## Bi<sub>5</sub>CaY<sub>4</sub> (space group Immm)
r2SCAN+rVV10 results
electrons per atom (filled shells, Y 4d): 1.9
electrons per atom (filled shells, Bi 6s): 1.7
band centre from the Fermi level (filled shells, Bi 6s): -10.19 eV
electrons per atom (filled shells, Bi 6p): 4.0
band centre from the Fermi level (filled shells, Bi 6p): -1.61 eV

## Ba<sub>4</sub>MgO<sub>12</sub>U<sub>3</sub> (space group C2/m)
r2SCAN+U results
magnetisation: 0.14 T

## C<sub>10</sub>H<sub>16</sub>N<sub>6</sub>S (space group P-1)
r2SCAN+rVV10 results
energy above hull: 222 meV/atom
cohesive energy: 4.46 eV/atom
density: 1.45 g/cm³

## As<sub>2</sub>Te<sub>4</sub>Zr<sub>5</sub> (space group R-3m)
Eliashberg theory (on r2SCAN's linear response, with PBEsol's spin-orbit correction) results
Sommerfeld coefficient γ in r2SCAN, with any correction for spin-orbit coupling: 13.95 mJ/(mol K²)
superconducting temperature by anisotropic Eliashberg theory in r2SCAN, with any correction for spin-orbit coupling: 0.2 K
electron-phonon coupling λ: 0.38
superconducting temperature by isotropic Eliashberg theory in r2SCAN, with any correction for spin-orbit coupling: 0.2 K
London penetration depth without defects in r2SCAN, with any correction for spin-orbit coupling: 120 nm
coherence length without defects in r2SCAN, with any correction for spin-orbit coupling: 1957 nm

## Cr2GaC MAX phase (space group P63/mmc)
LDA results
density: 7.37 g/cm³
energy above competing phases: -13 meV/atom
states at Fermi level: 0.76 per eV per atom
observed: density = 6.81 g/cm³ (theoretical density from lattice parameters)

## Ba<sub>2</sub>N<sub>3</sub>V (space group Cmce), hole transport
r2SCAN+SOC results
highest power factor over relaxation time (with a coefficient of at least 100 microvolt per K, 300 K): 5.1 ×10¹⁰ W/(m K² s)

## O3-NaCoO2 (space group R-3m)
r2SCAN+U results
hole mass (in the ab plane): 3.1 m_e
hole mass (along c): 3.4 m_e

## Ca<sub>2</sub>O<sub>9</sub>PbSi<sub>3</sub> (space group P-1)
r2SCAN results
elastic constant (C44): 27.1 GPa
elastic constant (C55): 33.6 GPa
elastic constant (C66): 49.4 GPa
elastic constant (C14): -4.6 GPa
elastic constant (C15): -7.9 GPa
elastic constant (C16): -11.9 GPa